Within HSE06 hybrid DFT, the v_{Mg}–Sc_{Mg} center in MgO (#225) is found to have a magnetic moment (q = +2) of 3 Bohr magnetons, a magnetic moment (q = +1) of 2 Bohr magnetons, a magnetic moment (q = 0) of 1 Bohr magnetons and a magnetic moment (q = -1) of 0 Bohr magnetons.